When Na₃NpO₄ (space group #69) is calculated with SevenNet-l3i5 (machine-learned potential), the volume of the unit cell (64 atoms) is 865.4 Å³.
We ran MS-B86bl on cubic BaNbO₃ and found that its volume of the unit cell (5 atoms) is 69.65 Å³ and its volume per atom is 13.93 Å³.
When SrAuO2 (space group C2/m) is calculated with PET-OMAD-S (machine-learned potential), the volume of the unit cell is 247.0 Å³, the number of atoms in the cell is 16 and the volume per atom is 15.44 Å³.
We ran r2SCAN on MgCd₃STe₃ (space group #156) and found that its volume of the unit cell is 256.4 Å³ and its number of formula units Z is 1.
When Zr2CoNi3Ge3 (space group Amm2) is calculated with HSE12s, the volume of the unit cell (Z = 2) is 252.5 Å³ and the volume per atom is 14.03 Å³.
When Ba₂Pd₉Sb₃ (space group #15) is calculated with PBEsol, the volume of the unit cell is 1092 Å³ and the number of formula units Z is 4.
When SnNb3Ge4 (space group Pmm2) is calculated with PBEsol, the volume of the unit cell (8 atoms) is 158.9 Å³.
We ran SevenNet-l3i5 (machine-learned potential) on Hf₃Co₃GeSi₂ (space group #174) and found that its volume of the unit cell is 132.2 Å³, its number of formula units Z is 1 and its volume per atom is 14.69 Å³.
When Ba₃PbS₄ (space group #221) is calculated with r2SCAN+rVV10, the volume of the unit cell is 248.4 Å³, the number of atoms in the cell is 8 and the volume per atom is 31.05 Å³.
We ran PET-OMat-S+D3(BJ) (machine-learned potential) on Cd₄STe₃ (space group #25) and found that its volume of the unit cell is 256.3 Å³ and its number of formula units Z is 1.
We ran PBE on GdMnO₄ (space group #88) and found that its volume of the unit cell is 295.4 Å³, its number of formula units Z is 4 and its volume per atom is 12.31 Å³.
We ran PBE on TiNiSi (space group #216) and found that its volume of the unit cell is 173.5 Å³, its number of atoms in the cell is 12 and its volume per atom is 14.46 Å³.
When BaPt₂Zn₂ (space group #139) is calculated with HSE12, the volume of the unit cell is 212.1 Å³ and the number of atoms in the cell is 10.
We ran r2SCAN on YNi₂Si₂ (space group #139) and found that its volume of the unit cell (Z = 2) is 147.8 Å³.
We ran r2SCAN on Al₈Si₃C₉ (space group #148) and found that its volume of the unit cell (hexagonal axes) is 1306 Å³ and its number of atoms in the cell is 120.
We ran PBE on Re₂AgIn (space group #123) and found that its volume of the unit cell (4 atoms) is 67.53 Å³.